First-principles data

Q: What does r²SCAN give for Cs₄MoO₄(O₂) in C2?
A: The unit cell volume is 588.1 Å³ and the number of atoms in the cell is 22.

Q: What does r²SCAN give for Li₂OsIr₄Zn in P-6m2?
A: The unit cell volume (Z = 1) is 110.6 Å³ and the volume per atom is 13.82 Å³.

Q: What does r²SCAN give for LiScTe₂ in P-3m1?
A: The unit cell volume (Z = 1) is 104.1 Å³.

Task: estimate the r2SCAN+rVV10 result for Ba3Ni2Ge2S3 in I4/mmm.
Answer: unit cell volume 484.0 Å³, number of formula units Z 2 and volume per atom 24.20 Å³

Task: estimate the LDA result for Mn₂GeSe₄ in I-42m.
Answer: unit cell volume 324.4 Å³ and number of atoms in the cell 14

Q: What does r²SCAN give for MgGa₂SnN₄ in Pc?
A: The unit cell volume is 201.3 Å³ and the number of formula units Z is 2.

Q: What does PET-OMat-S (machine-learned potential) give for ZrTa₅C₆ in P-3m1?
A: The unit cell volume (Z = 1) is 137.8 Å³ and the volume per atom is 11.49 Å³.

Q: What does rev-vdW-DF2 give for SnCuO₂ in P4mm?
A: The unit cell volume is 64.35 Å³, the number of atoms in the cell is 4 and the volume per atom is 16.09 Å³.

Task: estimate the PBE+D3(BJ) result for Mo3ReS8 in P-6m2.
Answer: unit cell volume 205.4 Å³ and number of atoms in the cell 12

Task: estimate the r²SCAN result for divanadium hydride (V₂H) in P4₂/nmc.
Answer: unit cell volume 58.32 Å³ and number of atoms in the cell 6

Q: What does LDA give for NaScTe₂ in P6₃/mmc?
A: The unit cell volume is 217.7 Å³ and the number of atoms in the cell is 8.

Task: estimate the HSE06 result for Cs₂PdH₄ in P4₂/mnm.
Answer: unit cell volume 348.6 Å³, number of atoms in the cell 14 and volume per atom 24.90 Å³

Q: What does PET-OMat-S (machine-learned potential) give for Na₂HgSnCl₆ in R3?
A: The unit cell volume (hexagonal axes) is 831.5 Å³ and the number of atoms in the cell is 30.

Task: estimate the r²SCAN result for Mg₅Al₃ in Amm2.
Answer: unit cell volume 315.3 Å³, number of formula units Z 2 and volume per atom 19.71 Å³

Task: estimate the PET-OMat-S (machine-learned potential) result for In₃AlAs₂Bi₂ in P3m1.
Answer: unit cell volume 264.2 Å³ and number of atoms in the cell 8

Q: What does GGA-PBEsol give for ZrNb₂C₃ in Immm?
A: The unit cell volume (12 atoms) is 138.2 Å³.